Simulation summary

At the GGA-PBE level, YCoC2 (Cc, #9) shows a magnetic moment per formula unit of 0.00 μB.
According to r2SCAN+rVV10, CdZn3Se4 (P-43m, #215) has a total magnetic moment per formula unit of 0.00 μB.
According to GGA-PBEsol, Hf2CoPd9 (P4/mmm, #123) (remark: another spin order may be lower) has a net magnetic moment per formula unit of 2.93 μB.
At the r²SCAN level, Hf8C4N3 (C2/m, #12) shows a net magnetic moment of 0.00 μB per formula unit.
At the r²SCAN level, HfSnO4 (Pmmm, #47) shows a total spin moment per formula unit of 0.00 μB.
According to r²SCAN, Sm3GaS6 (Cmc21) (remark: 4f moments left out) has a net magnetic moment per formula unit of 0.00 μB.
According to r2SCAN+rVV10, NiZrTe2 (P3m1, #156) has a magnetic moment of 0.00 μB per formula unit.
At the r2SCAN+rVV10 level, SrEuAu2Sb2 (P-3m1, #164) shows a total spin moment per formula unit of 6.99 μB.
According to GGA-PBE, antiperovskite MgCCo3 (Pm-3m) (remark: other calculations of this phase find no net moment) has a net magnetic moment of 1.06 μB per formula unit.
According to GGA-PBEsol, EuAuZn2Ge (I4mm, #107) (remark: another spin order may be lower) has a net magnetic moment of 6.80 μB/formula unit.
At the r²SCAN level, CaAg3 (Cmcm, #63) shows a net magnetic moment per formula unit of 0.00 μB.
At the PBE+D3 level, spinel zinc manganite (remark: in its own antiferromagnetic order) shows a total magnetic moment per formula unit of 0.00 μB.